compound, space group, case, method, remark, result
orthorhombic GaAlB2As4, Amm2, -, Hartree-Fock+SOC, -, calculated smallest direct gap 6.669 eV
KTlO2, P-3m1, on the lattice of KInO2, HSE, -, calculated smallest direct gap 2.528 eV
ZnCdGe2P2As2, C2, +4.5% shear strain between [010] and [100], LDA, -, calculated smallest direct gap 0.216 eV
orthorhombic SrCaMgAsSb, Cmc21, "(100) surface plane, 4.5 Å slab", GGA-PBEsol, -, calculated smallest direct gap 0.421 eV
triclinic C46H54Si2, P-1, pressure: 2 GPa, rVV10, -, calculated smallest direct gap 1.272 eV
hexagonal YbAuSb, P63mc, "(10-10) surface plane, 8.1 Å slab", r²SCAN, 4f levels left out, calculated smallest direct gap 0.249 eV
tetragonal GaAl2P3, I-4m2, uniaxial [001] strain of +2.4%, LDA, -, calculated smallest direct gap 1.796 eV
monoclinic BaCu2SiTe3Se, Cm, -, HSE, -, calculated smallest direct gap 1.219 eV; hole mass (harmonic mean over directions) 0.546 m_e